Simulation summary

| crystal | space group | theory | result |
|---|---|---|---|
| Ag2CuFeO4 | #10 | r2SCAN+U | square root of the a-axis mean-square displacement of Fe at 298 K 0.071 Å; square root of the b-axis mean-square displacement of Fe at 298 K 0.070 Å; 298 K rms displacement ⟨u_c²⟩^(1/2) of iron atoms 0.084 Å; square root of the a-axis mean-square displacement of O at 298 K 0.080 Å; square root of the b-axis mean-square displacement of O at 298 K 0.082 Å; 298 K rms displacement ⟨u_c²⟩^(1/2) of oxygen atoms 0.078 Å |
| calcioaravaipaite (Ca2PbAlF9) | - | r2SCAN+rVV10 | square root of the a-axis mean-square displacement of Ca at 298 K 0.081 Å; square root of the b-axis mean-square displacement of Ca at 298 K 0.081 Å; 298 K rms displacement ⟨u_c²⟩^(1/2) of calcium atoms 0.084 Å; square root of the a-axis mean-square displacement of Pb at 298 K 0.111 Å; square root of the b-axis mean-square displacement of Pb at 298 K 0.110 Å; 298 K rms displacement ⟨u_c²⟩^(1/2) of lead atoms 0.095 Å |
| ordered Ba0.75Ca0.25S | #65 | r2SCAN+rVV10 | square root of the a-axis mean-square displacement of S at 298 K 0.104 Å; square root of the b-axis mean-square displacement of S at 298 K 0.106 Å; 298 K rms displacement ⟨u_c²⟩^(1/2) of sulfur atoms 0.105 Å |
| YFe4Ge2 | #136 | r²SCAN | 298 K rms displacement ⟨u_c²⟩^(1/2) of yttrium atoms 0.079 Å; rms thermal displacement of Y atoms normal to the c axis at 298 K 0.081 Å; 298 K rms displacement ⟨u_c²⟩^(1/2) of iron atoms 0.103 Å; rms thermal displacement of Fe atoms normal to the c axis at 298 K 0.082 Å; 298 K rms displacement ⟨u_c²⟩^(1/2) of germanium atoms 0.084 Å; rms thermal displacement of Ge atoms normal to the c axis at 298 K 0.085 Å |
| GeAsP | #4 | r2SCAN+rVV10 | square root of the a-axis mean-square displacement of Ge at 298 K 0.083 Å; square root of the b-axis mean-square displacement of Ge at 298 K 0.083 Å; 298 K rms displacement ⟨u_c²⟩^(1/2) of germanium atoms 0.138 Å; square root of the a-axis mean-square displacement of As at 298 K 0.095 Å; square root of the b-axis mean-square displacement of As at 298 K 0.095 Å; 298 K rms displacement ⟨u_c²⟩^(1/2) of arsenic atoms 0.126 Å |
| MnGe2Se4 | #166 | r2SCAN+rVV10 | 298 K rms displacement ⟨u_c²⟩^(1/2) of manganese atoms 0.098 Å; rms thermal displacement of Mn atoms normal to the c axis at 298 K 0.097 Å; 298 K rms displacement ⟨u_c²⟩^(1/2) of germanium atoms 0.126 Å; rms thermal displacement of Ge atoms normal to the c axis at 298 K 0.109 Å; 298 K rms displacement ⟨u_c²⟩^(1/2) of selenium atoms 0.110 Å; rms thermal displacement of Se atoms normal to the c axis at 298 K 0.102 Å |
| C8H16Ba2O14 | #2 | r2SCAN+rVV10 | square root of the a-axis mean-square displacement of Ba at 298 K 0.131 Å; square root of the b-axis mean-square displacement of Ba at 298 K 0.112 Å; 298 K rms displacement ⟨u_c²⟩^(1/2) of barium atoms 0.107 Å; square root of the a-axis mean-square displacement of H at 298 K 0.216 Å; square root of the b-axis mean-square displacement of H at 298 K 0.180 Å; 298 K rms displacement ⟨u_c²⟩^(1/2) of hydrogen atoms 0.182 Å |
| Na3PaSn2S6 | C2/m | r²SCAN | square root of the a-axis mean-square displacement of Na at 298 K 0.167 Å; square root of the b-axis mean-square displacement of Na at 298 K 0.158 Å; 298 K rms displacement ⟨u_c²⟩^(1/2) of sodium atoms 0.155 Å; square root of the a-axis mean-square displacement of Pa at 298 K 0.081 Å; square root of the b-axis mean-square displacement of Pa at 298 K 0.082 Å; 298 K rms displacement ⟨u_c²⟩^(1/2) of protactinium atoms 0.099 Å |
| NaInSi2O6 | #15 | r²SCAN | square root of the a-axis mean-square displacement of Na at 298 K 0.171 Å; square root of the b-axis mean-square displacement of Na at 298 K 0.112 Å; 298 K rms displacement ⟨u_c²⟩^(1/2) of sodium atoms 0.124 Å; square root of the a-axis mean-square displacement of In at 298 K 0.067 Å; square root of the b-axis mean-square displacement of In at 298 K 0.069 Å; 298 K rms displacement ⟨u_c²⟩^(1/2) of indium atoms 0.065 Å |
| BaGaTeO6 | #163 | r²SCAN | 298 K rms displacement ⟨u_c²⟩^(1/2) of barium atoms 0.086 Å; rms thermal displacement of Ba atoms normal to the c axis at 298 K 0.112 Å; 298 K rms displacement ⟨u_c²⟩^(1/2) of gallium atoms 0.099 Å; rms thermal displacement of Ga atoms normal to the c axis at 298 K 0.084 Å; 298 K rms displacement ⟨u_c²⟩^(1/2) of tellurium atoms 0.092 Å; rms thermal displacement of Te atoms normal to the c axis at 298 K 0.078 Å |
| Na3AlP2 | #72 | r²SCAN | square root of the a-axis mean-square displacement of P at 298 K 0.108 Å; square root of the b-axis mean-square displacement of P at 298 K 0.109 Å; 298 K rms displacement ⟨u_c²⟩^(1/2) of phosphorus atoms 0.105 Å |
| ordered CuGa0.5Al0.5Se2 | #82 | r²SCAN | 298 K rms displacement ⟨u_c²⟩^(1/2) of selenium atoms 0.095 Å; rms thermal displacement of Se atoms normal to the c axis at 298 K 0.094 Å |